First-principles data

[r2SCAN+D3(BJ)] CaC4S4 (I4_1/amd): unit cell volume (36 atoms) = 837.9 Å³, volume per atom = 23.27 Å³
[r²SCAN] ZrCuLaN2 (Pm): conventional cell volume = 1144 Å³, number of atoms in the cell = 80
[r²SCAN] Cu3SbSe4 (Pmm2): unit-cell volume = 182.9 Å³, number of atoms in the cell = 8
[HSE] NiPt3Fe4 (Pmmm): unit cell volume = 109.6 Å³, number of formula units Z = 1
[GGA-PBEsol] Zn2BaP2 (P-3m1): unit cell volume = 106.8 Å³, number of formula units Z = 1
[r²SCAN] SnLa4SiGe4 (P4/m): unit-cell volume = 255.0 Å³, number of formula units Z = 1, volume per atom = 25.50 Å³
[r²SCAN] In3Ga2AlP6 (Cm): conventional cell volume (Z = 2) = 550.7 Å³
[PET-MAD-S 1.6 (machine-learned potential)] Mg4AgAl3 (P4/mmm): unit-cell volume = 149.3 Å³, number of atoms in the cell = 8
[r²SCAN] Ir2B3 (P6_3/mmc): conventional cell volume = 101.6 Å³, number of atoms in the cell = 10, volume per atom = 10.16 Å³
[SCAN] HfBaP2O8 (P-3m1): volume of the unit cell = 178.2 Å³, number of atoms in the cell = 12
[PBE+D3(BJ)] GaInSSe (P-3m1): cell volume = 201.8 Å³, number of atoms in the cell = 8
[PBEsol+D3(BJ)] KRbCs2Cl3F (Pm): unit cell volume (Z = 1) = 256.1 Å³